{"formula": "SrZr4Se8", "sg": "R-3m, No. 166", "xc": "r²SCAN+rVV10", "imaginary part of the interband dielectric function at 3 eV": 3.3, "imaginary part of the interband dielectric function at 5 eV": 9.0}
{"formula": "PuBrCl", "sg": "P3m1, No. 156", "xc": "r²SCAN+rVV10", "imaginary part of the interband dielectric function at 3 eV": 0.90, "imaginary part of the interband dielectric function at 5 eV": 2.2}
{"formula": "Ba2GaBi3", "sg": "Pmm2, No. 25", "xc": "r²SCAN+rVV10", "imaginary part of the interband dielectric function at 3 eV": 12, "imaginary part of the interband dielectric function at 5 eV": 7.0}
{"formula": "Ba4AsOTe", "sg": "Cmcm", "xc": "r²SCAN+rVV10", "imaginary part of the interband dielectric function at 0.5 eV": 9.6, "imaginary part of the interband dielectric function at 0.75 eV": 8.1, "imaginary part of the interband dielectric function at 1 eV": 7.3, "imaginary part of the interband dielectric function at 1.25 eV": 2.0, "imaginary part of the interband dielectric function at 1.5 eV": 1.3, "imaginary part of the interband dielectric function at 2 eV": 1.0}
{"formula": "TaIrAl", "sg": "I4mm, No. 107", "xc": "r²SCAN", "imaginary part of the interband dielectric function at 0.5 eV": 24, "imaginary part of the interband dielectric function at 0.75 eV": 27, "imaginary part of the interband dielectric function at 1 eV": 19, "imaginary part of the interband dielectric function at 1.25 eV": 9.7, "imaginary part of the interband dielectric function at 1.5 eV": 17, "imaginary part of the interband dielectric function at 2 eV": 21}
{"formula": "BaIn3Ge2", "sg": "C2/m, No. 12", "xc": "r²SCAN", "imaginary part of the interband dielectric function at 0.5 eV": 44, "imaginary part of the interband dielectric function at 0.75 eV": 40, "imaginary part of the interband dielectric function at 1 eV": 36, "imaginary part of the interband dielectric function at 1.25 eV": 35, "imaginary part of the interband dielectric function at 1.5 eV": 30, "imaginary part of the interband dielectric function at 2 eV": 29}
{"formula": "ZrOs", "sg": "Pm-3m", "xc": "r²SCAN", "imaginary part of the interband dielectric function at 3 eV": 25, "imaginary part of the interband dielectric function at 5 eV": 15}
{"formula": "Zr3NiIr2In2Al", "sg": "Amm2, No. 38", "xc": "r²SCAN", "imaginary part of the interband dielectric function at 0.5 eV": 40, "imaginary part of the interband dielectric function at 0.75 eV": 23, "imaginary part of the interband dielectric function at 1 eV": 20, "imaginary part of the interband dielectric function at 1.25 eV": 36, "imaginary part of the interband dielectric function at 1.5 eV": 30, "imaginary part of the interband dielectric function at 2 eV": 22}